At the DFT-r2SCAN level, Rb4SSe [R-3m] shows a formation energy per atom of -1.2 eV/atom.
At the DFT-r2SCAN level, Ba2Cu2HfS5 [C2/m] shows a m_e* along b of 0.28 m_e, an electron effective mass along a direction 12° from [10−1] of 0.66 m_e and an electron effective mass along a direction 13° from [101] of 2.7 m_e.
At the DFT-r2SCAN level, La5Pt2Si2 [Cmce] (remark: elastically unstable) shows a stiffness coefficient c44 of 11.6 GPa, a stiffness coefficient c55 of 11.1 GPa and a stiffness coefficient c66 of -3.3 GPa.
According to DFT-r2SCAN, NaLi6La4V8O24(100) surface [Pmm2] has a γ_surf of 1.1 J/m^2.
At the DFT-PBEsol level, Ca2YS3 [P-3m1] shows a V/N of 21 Å³/atom.
According to r²SCAN+rVV10, BaPb5Te6 [C2/m] has a formation energy per atom of -0.7 eV/atom.
At the DFT-r2SCAN level, a random mixed crystal of Hf0.75Mg0.25B2 [P6/mmm] shows a V/N of 10 Å³/atom.
According to r²SCAN+U, brannerite-type CuV2O6 [C2/m] has an average Bader volume of Cu of 9.2 Å^3, an average Bader volume of V of 6.7 Å^3 and an average Bader volume of O of 12.7 Å^3.
At the DFT-r2SCAN level, PbSi3Ge4 [Pm] shows an average nearest-neighbor distance at the 4-coordinate Pb site of 2.633 Å.
According to r²SCAN with HSE06 band edges, BaTaF7 [Pa-3] (remark: only lower bounds) has an n-type doping limit (E_CBM − E_F) of 0.39 eV.
According to DFT-r2SCAN, RuOF [P21/c] has a R(450 nm) of 29 %, a R(550 nm) of 34 %, a R(633 nm) of 37 % and a R(650 nm) of 38 %.
At the DFT-r2SCAN level, Ta4NbW5 [P4/mmm] shows a bulk modulus B of 253 GPa.